{"formula": "trigonal I6 Pu2 Tl1", "sg": "P-31m", "xc": "r²SCAN+rVV10 shifted to the HSE06 gap", "calculated optical absorption onset relative to E_g [eV]": 0.00, "threshold energy for direct absorption of 10 per micrometer [eV]": 0.55, "direct absorption coefficient at 589 nm [per μm]": 3.2}
{"formula": "tetragonal Cl4 Cu2 Pd1", "sg": "I4/m", "xc": "r²SCAN shifted to the HSE06 gap", "calculated optical absorption onset relative to E_g [eV]": 0.07, "threshold energy for direct absorption of 10 per micrometer [eV]": 1.99, "direct absorption coefficient at 589 nm [per μm]": 34, "maximum theoretical PV efficiency for a 0.5-micrometer-thick absorber (direct absorption only) [%]": 21.9}
{"formula": "triclinic C₇H₇N₃O₂S", "sg": "P-1", "xc": "r²SCAN+rVV10 shifted to the HSE06 gap", "calculated optical absorption onset relative to E_g [eV]": 0.09, "threshold energy for direct absorption of 10 per micrometer [eV]": 2.85, "direct absorption coefficient at 589 nm [per μm]": 0.00, "maximum theoretical PV efficiency for a 0.5-micrometer-thick absorber (direct absorption only) [%]": 8.9}
{"formula": "CsTlAg2F6", "sg": "R3", "xc": "r²SCAN shifted to the HSE06 gap", "calculated optical absorption onset relative to E_g [eV]": 0.61, "threshold energy for direct absorption of 10 per micrometer [eV]": 3.87, "direct absorption coefficient at 589 nm [per μm]": 0.00, "maximum theoretical PV efficiency for a 0.5-micrometer-thick absorber (direct absorption only) [%]": 5.4}
{"formula": "monoclinic Cu1 Se3 Sn1 Y1", "sg": "P2₁/m", "xc": "r²SCAN shifted to the HSE06 gap", "calculated optical absorption onset relative to E_g [eV]": 0.51, "threshold energy for direct absorption of 10 per micrometer [eV]": 2.85, "direct absorption coefficient at 589 nm [per μm]": 0.00, "maximum theoretical PV efficiency for a 0.5-micrometer-thick absorber (direct absorption only) [%]": 12.1}
{"formula": "monoclinic Li2 Np1 Pb1 Se4", "sg": "P2/m", "xc": "r²SCAN shifted to the HSE06 gap", "calculated optical absorption onset relative to E_g [eV]": 0.26, "threshold energy for direct absorption of 10 per micrometer [eV]": 2.81, "direct absorption coefficient at 589 nm [per μm]": 4.4, "maximum theoretical PV efficiency for a 0.5-micrometer-thick absorber (direct absorption only) [%]": 24.0}
{"formula": "LiBiGe3Te5", "sg": "R3m", "xc": "r²SCAN+rVV10 shifted to the HSE06 gap", "calculated optical absorption onset relative to E_g [eV]": 0.10, "threshold energy for direct absorption of 10 per micrometer [eV]": 1.39, "direct absorption coefficient at 589 nm [per μm]": 100, "maximum theoretical PV efficiency for a 0.5-micrometer-thick absorber (direct absorption only) [%]": 29.6}
{"formula": "tetragonal ordered Mg₀.₅Hg₀.₅S", "sg": "P-4m2", "xc": "r²SCAN shifted to the HSE06 gap", "calculated optical absorption onset relative to E_g [eV]": 0.03, "threshold energy for direct absorption of 10 per micrometer [eV]": 3.24, "direct absorption coefficient at 589 nm [per μm]": 0.85, "maximum theoretical PV efficiency for a 0.5-micrometer-thick absorber (direct absorption only) [%]": 19.7}
{"formula": "triclinic Co2 Cr1 O24 P6 V3", "sg": "P1", "xc": "r²SCAN+U shifted to the HSE06 gap", "calculated optical absorption onset relative to E_g [eV]": 0.01, "threshold energy for direct absorption of 10 per micrometer [eV]": 1.53, "direct absorption coefficient at 589 nm [per μm]": 1.3, "maximum theoretical PV efficiency for a 0.5-micrometer-thick absorber (direct absorption only) [%]": 23.4}
{"formula": "monoclinic Cs1 Na1 Pb1 S2", "sg": "C2/m", "xc": "r²SCAN+rVV10 shifted to the HSE06 gap", "calculated optical absorption onset relative to E_g [eV]": 0.26, "threshold energy for direct absorption of 10 per micrometer [eV]": 3.02, "direct absorption coefficient at 589 nm [per μm]": 0.00, "maximum theoretical PV efficiency for a 0.5-micrometer-thick absorber (direct absorption only) [%]": 8.2}
{"formula": "Li2UPuN4", "sg": "I-4m2", "xc": "r²SCAN shifted to the HSE06 gap", "calculated optical absorption onset relative to E_g [eV]": 0.38, "threshold energy for direct absorption of 10 per micrometer [eV]": 2.46, "direct absorption coefficient at 589 nm [per μm]": 0.00, "maximum theoretical PV efficiency for a 0.5-micrometer-thick absorber (direct absorption only) [%]": 12.8}
{"formula": "monoclinic Ba4 O12 Pa1 Ru3", "sg": "Cm", "xc": "r²SCAN shifted to the HSE06 gap", "calculated optical absorption onset relative to E_g [eV]": 0.05, "threshold energy for direct absorption of 10 per micrometer [eV]": 1.78, "direct absorption coefficient at 589 nm [per μm]": 22, "maximum theoretical PV efficiency for a 0.5-micrometer-thick absorber (direct absorption only) [%]": 28.0}